Simulation summary

| formula | symmetry | case | theory | result |
|---|---|---|---|---|
| SrCrO4 | Imma, #74 | - | CHGNet 0.3.0 (machine-learned potential) | G_VRH 9.60 GPa; isotropic Young's modulus in the Voigt–Reuss–Hill (VRH) scheme 25.63 GPa; highest Gamma-point phonon wavenumber of the calculated cell 817.1 cm⁻¹; Hill-averaged Poisson ratio 0.335; polycrystalline longitudinal sound velocity 3.347 km/s; shear sound speed (polycrystalline) 1.666 km/s |
| Na5CuO4 | C2/m, #12 | - | PBEsol | G_VRH 21.83 GPa; isotropic Young's modulus in the Voigt–Reuss–Hill (VRH) scheme 57.90 GPa; Hill-averaged Poisson ratio 0.326; polycrystalline longitudinal sound velocity 5.388 km/s; shear sound speed (polycrystalline) 2.735 km/s |
| Ta2VFe3 | P6_3/mmc, #194 | - | MACE-MPA-0 (machine-learned potential) | G_VRH 70.63 GPa; isotropic Young's modulus in the Voigt–Reuss–Hill (VRH) scheme 189.6 GPa; elastic modulus C11 333.0 GPa; elastic modulus C12 157.4 GPa; elastic modulus C13 125.8 GPa; elastic modulus C33 318.6 GPa |
| Ba2SrAs2 | P-3m1, #164 | - | PBEsol | G_VRH 13.60 GPa; isotropic Young's modulus in the Voigt–Reuss–Hill (VRH) scheme 36.01 GPa; elastic modulus C11 54.97 GPa; elastic modulus C12 30.90 GPa; elastic modulus C13 22.49 GPa |
| SrLu2S4 | Fd-3m, #227 | - | PBEsol | G_VRH 9.41 GPa; isotropic Young's modulus in the Voigt–Reuss–Hill (VRH) scheme 26.85 GPa; elastic modulus C11 64.12 GPa; elastic modulus C12 60.00 GPa; elastic modulus C44 22.44 GPa |
| NaAgZn2F6 | P4/mmm, #123 | - | PET-MAD-S 1.6 (machine-learned potential) | G_VRH 31.68 GPa; isotropic Young's modulus in the Voigt–Reuss–Hill (VRH) scheme 85.03 GPa; elastic modulus C11 152.3 GPa; elastic modulus C12 58.82 GPa; elastic modulus C13 57.50 GPa; elastic modulus C33 154.8 GPa |
| Tl2In3Cl2Br3 | Cm | - | PBEsol | G_VRH 6.31 GPa; isotropic Young's modulus in the Voigt–Reuss–Hill (VRH) scheme 17.24 GPa; highest Gamma-point phonon wavenumber of the calculated cell 125.0 cm⁻¹; Hill-averaged Poisson ratio 0.365; polycrystalline longitudinal sound velocity 2.364 km/s; shear sound speed (polycrystalline) 1.089 km/s |
| PtPd2Te3Se3 | P3m1 | - | MACE-MPA-0 (machine-learned potential) | G_VRH 19.45 GPa; isotropic Young's modulus in the Voigt–Reuss–Hill (VRH) scheme 51.78 GPa; elastic modulus C11 111.0 GPa; elastic modulus C12 48.61 GPa; elastic modulus C13 33.69 GPa; elastic modulus C33 50.82 GPa |
| TaI3Br | C2/m | - | rVV10 | G_VRH 9.96 GPa; isotropic Young's modulus in the Voigt–Reuss–Hill (VRH) scheme 25.63 GPa; Hill-averaged Poisson ratio 0.287 |
| C6H4F4Br2N2 | P-1, #2 | - | rVV10 | G_VRH 6.51 GPa; isotropic Young's modulus in the Voigt–Reuss–Hill (VRH) scheme 16.86 GPa; Hill-averaged Poisson ratio 0.294 |
| Sr3Ca3As4Sb2 | P-62m, #189 | - | PET-OMAD-S+D3(BJ) (machine-learned potential) | G_VRH 23.10 GPa; isotropic Young's modulus in the Voigt–Reuss–Hill (VRH) scheme 59.24 GPa; elastic modulus C11 66.66 GPa; elastic modulus C12 34.68 GPa; elastic modulus C13 30.33 GPa; elastic modulus C33 84.73 GPa |
| Mg2CdN2 | I4/mmm, #139 | - | PET-OMat-S (machine-learned potential) | G_VRH 37.16 GPa; isotropic Young's modulus in the Voigt–Reuss–Hill (VRH) scheme 98.99 GPa; elastic modulus C11 207.1 GPa; elastic modulus C12 13.17 GPa; elastic modulus C13 39.14 GPa; elastic modulus C33 311.6 GPa |
| Ta3TiMo2 | P4/mmm, #123 | - | EAM (force field) | G_VRH 72.85 GPa; isotropic Young's modulus in the Voigt–Reuss–Hill (VRH) scheme 193.5 GPa; elastic modulus C11 259.8 GPa; elastic modulus C12 154.8 GPa; elastic modulus C13 154.7 GPa; elastic modulus C33 242.1 GPa |
| TiAl7 | P2/m, #10 | - | EAM (force field) | G_VRH 22.89 GPa; isotropic Young's modulus in the Voigt–Reuss–Hill (VRH) scheme 61.32 GPa; Hill-averaged Poisson ratio 0.340; polycrystalline longitudinal sound velocity 5.685 km/s; shear sound speed (polycrystalline) 2.802 km/s; elastic-constant Debye temperature TD 365.3 K |
| SrRhGe3 | I4mm, #107 | - | SevenNet-0 (machine-learned potential) | G_VRH 13.47 GPa; isotropic Young's modulus in the Voigt–Reuss–Hill (VRH) scheme 38.17 GPa; elastic modulus C11 90.79 GPa; elastic modulus C12 58.98 GPa; elastic modulus C13 75.27 GPa; elastic modulus C33 111.6 GPa |
| NbTiMn4 | F-43m | - | PET-OMat-S (machine-learned potential) | G_VRH 50.12 GPa; isotropic Young's modulus in the Voigt–Reuss–Hill (VRH) scheme 137.1 GPa; elastic modulus C11 229.2 GPa; elastic modulus C12 143.4 GPa; elastic modulus C44 55.60 GPa; Hill-averaged Poisson ratio 0.367 |
| MgZnSn2O6 | R3, #146 | - | MACE-MPA-0 (machine-learned potential) | G_VRH 78.28 GPa; isotropic Young's modulus in the Voigt–Reuss–Hill (VRH) scheme 203.1 GPa; elastic modulus C11 286.5 GPa; elastic modulus C12 125.4 GPa; elastic modulus C13 107.7 GPa; elastic modulus C33 251.6 GPa |
| HfFeIr2Co2Al2 | P-4m2, #115 | - | MACE-MPA-0 (machine-learned potential) | G_VRH 72.12 GPa; isotropic Young's modulus in the Voigt–Reuss–Hill (VRH) scheme 194.1 GPa; elastic modulus C11 330.5 GPa; elastic modulus C12 106.0 GPa; elastic modulus C13 193.7 GPa; elastic modulus C33 235.7 GPa |
| LaYAl2O6 | P4/mmm, #123 | 1 + 1 superlattice | PBEsol | G_VRH 142.0 GPa; isotropic Young's modulus in the Voigt–Reuss–Hill (VRH) scheme 348.3 GPa; median optical transition energy 8.434 eV; Hill-averaged Poisson ratio 0.226; polycrystalline longitudinal sound velocity 8.130 km/s; shear sound speed (polycrystalline) 4.837 km/s |
| ZrLiSi | P-6m2, #187 | - | PET-OMAD-S (machine-learned potential) | G_VRH 71.56 GPa; isotropic Young's modulus in the Voigt–Reuss–Hill (VRH) scheme 171.6 GPa; elastic modulus C11 193.0 GPa; elastic modulus C12 24.77 GPa; elastic modulus C13 66.13 GPa; elastic modulus C33 154.6 GPa |
| Hg2ZnCd3Se6 | P1, #1 | - | PET-OMat-S (machine-learned potential) | G_VRH 16.39 GPa; isotropic Young's modulus in the Voigt–Reuss–Hill (VRH) scheme 43.84 GPa; highest Gamma-point phonon wavenumber of the calculated cell 185.9 cm⁻¹; excess enthalpy over a mechanical mixture of Cc HgZn2Se3 and Cc HgCd2Se3 3.546 meV/atom; Hill-averaged Poisson ratio 0.337; polycrystalline longitudinal sound velocity 3.313 km/s |
| TiPdPt6 | C2/m, #12 | - | PET-OMAD-S (machine-learned potential) | G_VRH 83.98 GPa; isotropic Young's modulus in the Voigt–Reuss–Hill (VRH) scheme 226.2 GPa; Hill-averaged Poisson ratio 0.347; polycrystalline longitudinal sound velocity 4.397 km/s; shear sound speed (polycrystalline) 2.129 km/s; elastic-constant Debye temperature TD 289.9 K |
| MgZrFe4 | F-43m, #216 | - | PET-OMat-S (machine-learned potential) | G_VRH 77.06 GPa; isotropic Young's modulus in the Voigt–Reuss–Hill (VRH) scheme 184.8 GPa; elastic modulus C11 192.1 GPa; elastic modulus C12 57.67 GPa; elastic modulus C44 84.43 GPa; Hill-averaged Poisson ratio 0.199 |
| In2RuAlO6 | R-3, #148 | - | MACE-MPA-0 (machine-learned potential) | G_VRH 60.92 GPa; isotropic Young's modulus in the Voigt–Reuss–Hill (VRH) scheme 161.0 GPa; elastic modulus C11 290.9 GPa; elastic modulus C12 154.1 GPa; elastic modulus C13 90.56 GPa; elastic modulus C33 173.4 GPa |